Calculated properties

Compound	Space group	Functional	Remark	Result
MgZn3Se4	P-43m, no. 215	vdW-DF3-opt2	-	unit-cell volume 189.5 Å³; number of atoms in the cell 8; volume per atom 23.69 Å³
ZnPt3O7	Pnma, no. 62	r²SCAN	-	unit-cell volume (44 atoms) 548.7 Å³
K24Ag7TiF48	P-1, no. 2	r²SCAN	-	unit-cell volume 1324 Å³; number of formula units Z 1
lanthanum scandate	P2/m, no. 10	GGA-PBEsol	-	unit-cell volume (10 atoms) 137.5 Å³
NaFeSb	P4/nmm, no. 129	r²SCAN+rVV10	-	unit-cell volume (6 atoms) 133.6 Å³; volume per atom 22.27 Å³
SiSn	Pmm2, no. 25	SevenNet-l3i5 (machine-learned potential)	-	unit-cell volume 218.9 Å³; number of atoms in the cell 8
α-NbPd3	-	GGA-PBEsol	-	unit-cell volume 119.7 Å³; number of formula units Z 2
Cs2PdTe2	Immm, no. 71	r²SCAN	-	unit-cell volume (10 atoms) 390.5 Å³; volume per atom 39.05 Å³
Th2C2As	C2/c	r²SCAN	-	unit-cell volume 409.4 Å³; number of formula units Z 4; volume per atom 20.47 Å³
BaCr2As2	I4/mmm	GGA-PBEsol	not the ground state	unit-cell volume (Z = 2) 208.8 Å³; volume per atom 20.88 Å³
monoclinic potassium hexachlorostannate	-	GGA-PBEsol	-	unit-cell volume 505.1 Å³; number of formula units Z 2
orthorhombic potassium thiocyanate	-	r²SCAN	-	unit-cell volume 335.4 Å³; number of formula units Z 4
Cs2SrF4	I4/mmm, no. 139	r²SCAN	-	unit-cell volume (14 atoms) 334.9 Å³; volume per atom 23.92 Å³
ZnO	F-43m	r²SCAN	-	unit-cell volume (Z = 4) 94.10 Å³; volume per atom 11.76 Å³
AgAuS2	C2/m, no. 12	r²SCAN	-	unit-cell volume (Z = 2) 168.5 Å³; volume per atom 21.06 Å³
NiCuAl3	P3m1, no. 156	EAM (force field)	-	unit-cell volume 79.30 Å³; number of atoms in the cell 5
Li2CeCoH8	P-3m1, no. 164	r²SCAN	-	unit-cell volume 100.6 Å³; number of atoms in the cell 12
metaboric acid	P21, no. 4	r²SCAN	-	unit-cell volume 110.9 Å³; number of atoms in the cell 16
SnSi3	R3m, no. 160	PET-OMAD-S (machine-learned potential)	-	unit-cell volume (hexagonal axes) 279.1 Å³; number of formula units Z 3
YFeGa	P4/nmm	rMS-RPBEl	-	unit-cell volume 114.5 Å³; number of formula units Z 2
ThMn2Zn2	I4/mmm, no. 139	r²SCAN	-	unit-cell volume (10 atoms) 192.7 Å³; volume per atom 19.27 Å³
Sr2BiTaO6	Pmm2, no. 25	rev-vdW-DF2	-	unit-cell volume 168.4 Å³; number of formula units Z 1; volume per atom 16.84 Å³
InGaAl2AsPSb2	P1	LDA	-	unit-cell volume 205.5 Å³; number of formula units Z 1
Cs2KAlCl6	Fm-3m	r²SCAN+rVV10	-	unit-cell volume 1169 Å³; number of formula units Z 4
MgSiSbAs	I212121, no. 24	LDA	-	unit-cell volume (16 atoms) 418.6 Å³
ScZrRhCu	F-43m	r²SCAN	-	unit-cell volume (16 atoms) 275.0 Å³; volume per atom 17.19 Å³
Sc3NiZn2	P4/mmm	LDA	-	unit-cell volume (6 atoms) 96.79 Å³; volume per atom 16.13 Å³
CaCrAl9	P63/mmc, no. 194	GGA-PBE	-	unit-cell volume (Z = 2) 403.7 Å³
Lu2S2Te	Immm, no. 71	r²SCAN	-	unit-cell volume 281.7 Å³; number of atoms in the cell 10
ScHf4Ti	Amm2, no. 38	r²SCAN	-	unit-cell volume 260.3 Å³; number of formula units Z 2
Sc3BiO	Pm-3m, no. 221	HSE	-	unit-cell volume (Z = 1) 90.19 Å³
K3ScZr2S6	C2/m, no. 12	r²SCAN	-	unit-cell volume (Z = 2) 544.1 Å³